a rhombohedral Al3NiTa2(11-23) slab (R-3m) (non-spin-polarized) was studied in r2SCAN meta-GGA, where its surface energy equals 2.50 J/m2.
cubic PbTe (110) on a trigonal Si3N4 (10-10) substrate was studied in r²SCAN+rVV10, where its work of separation equals 1.38 J/m², its shortest distance across equals 2.23 Å and its interface dipole equals -0.11 eV.
Within r2SCAN meta-GGA, In4GaAl3Sb8 (P-4m2) is found to have an electron effective mass of 0.05 m_e.
Within r2SCAN meta-GGA, Ti8Bi (I4/mmm) is found to have a states at Fermi level with spin-orbit coupling of 1.02 per eV per atom.
Within r²SCAN with HSE06 band edges, orthorhombic NiBaO2 (Cmcm) (remark: only lower bounds) is found to have a p type limit above valence band of -2.09 eV and a n type limit below conduction band of 0.75 eV.
Within r²SCAN+U, tetragonal VTiSr3O7 (I4mm) (remark: without LO-TO splitting) is found to have a highest zone-center phonon of 704 cm-1.
HgAsP (P3m1) was studied in HSE06 + spin-orbit coupling, where its undoped conductivity over relaxation time (a, 300 K) equals 5.4e-05 ×10¹⁸ per Ω m s, its undoped conductivity over relaxation time (a, 600 K) equals 0.049 ×10¹⁸ per Ω m s, its undoped conductivity over relaxation time (a, 900 K) equals 0.63 ×10¹⁸ per Ω m s, its undoped conductivity over relaxation time (c, 300 K) equals 7.4e-05 ×10¹⁸ per Ω m s, its undoped conductivity over relaxation time (c, 600 K) equals 0.062 ×10¹⁸ per Ω m s and its undoped conductivity over relaxation time (c, 900 K) equals 0.72 ×10¹⁸ per Ω m s.
rhombohedral ordered Ga0.4Al0.6P0.6As0.4 (R3m) (+1% (0001) biaxial strain, out-of-plane dimension fixed) was studied in HSE06 hybrid DFT, where its theoretical smallest direct gap equals 2.120 eV.
monoclinic O2SnF5 (C2) was studied in r²SCAN+rVV10 shifted to the HSE06 gap, where its refractive index at 589 nm (at 8° from a) equals 1.54, its refractive index at 589 nm (along b) equals 1.72 and its refractive index at 589 nm (nearly perpendicular to the ab plane) equals 2.01.
Electrons in the conduction band of orthorhombic SnZnCu2S4 (Pmn21) was studied in HSE06 + spin-orbit coupling, where its Seebeck coefficient at 900 K (doping 1e+18 per cm³) equals -438 μV/K, its Seebeck coefficient at 900 K (doping 1e+19 per cm³) equals -248 μV/K and its Seebeck coefficient at 900 K (doping 1e+20 per cm³) equals -108 μV/K.
Within r2SCAN meta-GGA, trigonal TlCuS2O8 (P-3) is found to have a magnetisation of 0.14 T.
Within r2SCAN meta-GGA, Sr2Cu4GaGe3 (P-4m2) is found to have a unscreened plasma energy of free electrons of 5.50 eV, a least unscreened plasma energy over polarisations of 4.84 eV, a lowest plasmon of 13.53 eV, a plasmonic quality −ε1/ε2 at 633 nm of 0.83, a sunlight absorbed by an opaque piece of 35 % and a daylight through a 10 nm film of 43 %.
hexagonal AlCr4GeC2 (P-6m2) was studied in r2SCAN meta-GGA, where its formation energy equals -0.07 eV/atom.
Within r2SCAN meta-GGA, Sc4Rh7Sb6 (Im-3m) is found to have an absorption of a small sphere in water (400 to 700 nm) of 13 μm²/μm³ and an absorption of a small sphere in water (700 to 1350 nm) of 4.1 μm²/μm³.
Within r2SCAN meta-GGA, monoclinic Bi2Ga2In7 (C2/m) is found to have an electrons per atom (filled shells, In 5s) of 1.3, a band centre from the Fermi level (filled shells, In 5s) of -4.59 eV, an electrons per atom (filled shells, In 5p) of 1.7, a band centre from the Fermi level (filled shells, In 5p) of -3.63 eV, an electrons per atom (filled shells, Ga 4s) of 1.5 and a band centre from the Fermi level (filled shells, Ga 4s) of -5.19 eV.
Within HSE06 hybrid DFT, a monoclinic InCuTeS(11-1) slab (Cc) (Te-terminated, with In beneath, from the bulk band edges) is found to have a surface electron affinity of 4.30 eV.